Calculated properties

With PBEsol, we obtain for W3Rh (space group Pm-3n) a density of electronic states g(E) within roughly 0.2 eV on either side of the Fermi level of 1.111 states/eV per atom, a Voigt–Reuss–Hill shear modulus of 130.7 GPa, an aggregate Young's modulus Y (VRH) of 344.7 GPa, a c11 of 613.5 GPa, a c12 of 167.4 GPa and a c44 of 90.01 GPa.

With r2SCAN+SOC, we obtain for the (110) surface of tetragonal Pd8Cu (space group I4/mmm) (17.3 Å film) a density of electronic states g(E) within roughly 0.2 eV on either side of the Fermi level of 1.498 states/eV per atom.

With r2SCAN, we obtain for Hf5Mn4Cu (space group P4/mmm) (+2.4% uniaxial strain along [110], other dimensions held) a density of electronic states g(E) within roughly 0.2 eV on either side of the Fermi level of 0.873 states/eV per atom, a spin polarization near the Fermi level of -44.38 % and a largest local magnetic moment (spin contribution) of 1.583 Bohr magnetons.

With PBEsol, we obtain for a thin film exposing the (10-11) face of Mg2LaAs2 (about 10 Å thick (on the ordered crystal's own axes), with P for the outermost As) a density of electronic states g(E) within roughly 0.2 eV on either side of the Fermi level of 0.467 states/eV per atom.

With vdW-DF2, we obtain for hexagonal Sc4SnN2S (space group P-6m2) a density of electronic states g(E) within roughly 0.2 eV on either side of the Fermi level of 0.402 states/eV per atom.

Calculations on TiCu2Al (space group Fm-3m) (-1.6% biaxial strain in the (001) plane) with HISS yield a density of electronic states g(E) within roughly 0.2 eV on either side of the Fermi level of 0.316 states/eV per atom, an avg. Fermi velocity vF of 6.730 10⁵ m/s, a total energy per atom referenced to zero strain of 3.134 meV per atom and a mean in-plane stress σ∥ (positive = tensile) of -2.291 GPa.

With r2SCAN+SOC, we obtain for hexagonal AuRh (space group P-6m2) a density of electronic states g(E) within roughly 0.2 eV on either side of the Fermi level of 1.187 states/eV per atom, a largest local magnetic moment (spin contribution) of 0.928 Bohr magnetons and a largest orbital moment magnitude on any atom of 0.046 Bohr magnetons.

With LDA (VWN), we obtain for tetragonal CeNi2P2 (space group I4/mmm) (+1.6% biaxial strain in the (100) plane) (remark: doubtful: the average over energy may be far from the value at the Fermi level itself, and can even change the other way) a density of electronic states g(E) within roughly 0.2 eV on either side of the Fermi level of 1.175 states/eV per atom.

Calculations on tetragonal Ta7Pt (space group I4/mmm) with OFR2 yield a density of electronic states g(E) within roughly 0.2 eV on either side of the Fermi level of 0.705 states/eV per atom.

With LDA, we obtain for ZrMoRu (space group I4mm) (on the lattice of ZrTaRu) a density of electronic states g(E) within roughly 0.2 eV on either side of the Fermi level of 1.459 states/eV per atom and an avg. Fermi velocity vF of 2.539 10⁵ m/s.

Calculations on tetragonal SrHgIn3 (space group I4mm) (on the lattice of SrCuIn3) with PBEsol yield a density of electronic states g(E) within roughly 0.2 eV on either side of the Fermi level of 0.257 states/eV per atom.

With HSE06, we obtain for the (100) surface of orthorhombic perovskite NaOsO3 (10.7 Å film) (remark: doubtful) a density of electronic states g(E) within roughly 0.2 eV on either side of the Fermi level of 0.157 states/eV per atom.

With r2SCAN, we obtain for monoclinic V3Rh7 (space group C2/m) a density of electronic states g(E) within roughly 0.2 eV on either side of the Fermi level of 0.756 states/eV per atom.

With HSE06, we obtain for BeTe (space group Fm-3m) a density of electronic states g(E) within roughly 0.2 eV on either side of the Fermi level of 0.218 states/eV per atom and an avg. Fermi velocity vF of 7.071 10⁵ m/s.

With HSE06, we obtain for L12 NbIr3 a density of electronic states g(E) within roughly 0.2 eV on either side of the Fermi level of 0.237 states/eV per atom, an avg. Fermi velocity vF of 8.210 10⁵ m/s, a Voigt–Reuss–Hill shear modulus of 242.7 GPa, an aggregate Young's modulus Y (VRH) of 593.4 GPa, a c11 of 608.7 GPa and a c12 of 230.3 GPa.

With HSE06, we obtain for RuBi2 (space group Fm-3m) a density of electronic states g(E) within roughly 0.2 eV on either side of the Fermi level of 0.551 states/eV per atom, an avg. Fermi velocity vF of 7.079 10⁵ m/s and a total energy with respect to the C2/m structure of 65.77 meV per atom.